Simulation summary

Boltzmann equation in r2SCAN, with Mg's mass set to 65.4 run on La2MgTiO6 (P21/c), temperature: 300, mass of: Mg, mass: 65.4 finished: relative coherence contribution to the lattice thermal conductivity at room temperature (BTE, r2SCAN, one element's mass changed) = 11.80 %, four-phonon contribution to the total scattering rate of heat-carrying phonons at room temperature with one element's mass modified (BTE, r2SCAN) = 5.2 %, Λ50 at room temperature (phonon BTE, r2SCAN, mass of one element changed) = 69.0 nm, κL along a at room temperature (BTE, r2SCAN, one element's mass modified) = 4.56 W/mK, κl,b (300 K, BTE, r2SCAN, mass substitution on one element) = 3.55 W/mK, phonon thermal conductivity in the c direction at room temperature from the BTE with r2SCAN force constants and one element assigned a different mass = 4.42 W/mK
Boltzmann equation in r2SCAN+rVV10, with Cd's mass set to 200.6 run on tetragonal Cd3ZnTe4 (#121), temperature: 300, mass of: Cd, mass: 200.6 finished: relative coherence contribution to the lattice thermal conductivity at room temperature (BTE, r2SCAN, one element's mass changed) = 2.10 %, four-phonon contribution to the total scattering rate of heat-carrying phonons at room temperature with one element's mass modified (BTE, r2SCAN) = 27.1 %, Λ50 at room temperature (phonon BTE, r2SCAN, mass of one element changed) = 210.0 nm, κL along a at room temperature (BTE, r2SCAN, one element's mass modified) = 3.47 W/mK, κl,b (300 K, BTE, r2SCAN, mass substitution on one element) = 3.47 W/mK, phonon thermal conductivity in the c direction at room temperature from the BTE with r2SCAN force constants and one element assigned a different mass = 3.11 W/mK
Boltzmann equation in r2SCAN, with Si's mass set to 119 run on Heusler Fe2TiSi, temperature: 300, mass of: Si, mass: 119.0 finished: relative coherence contribution to the lattice thermal conductivity at room temperature (BTE, r2SCAN, one element's mass changed) = 0.00 %, four-phonon contribution to the total scattering rate of heat-carrying phonons at room temperature with one element's mass modified (BTE, r2SCAN) = 4.0 %, Λ50 at room temperature (phonon BTE, r2SCAN, mass of one element changed) = 48.6 nm, κL along a at room temperature (BTE, r2SCAN, one element's mass modified) = 32.11 W/mK, κl,b (300 K, BTE, r2SCAN, mass substitution on one element) = 32.11 W/mK, phonon thermal conductivity in the c direction at room temperature from the BTE with r2SCAN force constants and one element assigned a different mass = 32.11 W/mK